Task: estimate the r2SCAN result for CePd2Ge2 in I4/mmm.
Answer: Ge NQCC (absolute value) 27.1 MHz and highest ν_NQR(Ge) 4.52 MHz